tetragonal Rb₂TeO₂F₄ [#87], [100] axis strained uniaxially by -0.75%
functional: DD-r²SCANH
threshold energy for strong absorption (10 per micrometer): 9.602 eV
reflectivity R(λ = 589 nm): 2.838 %
589 nm refractive index: 1.405
imaginary part of the refractive index at 589 nm: 0.000
193 nm refractive index: 1.461
imaginary part of the refractive index at 193 nm: 0.000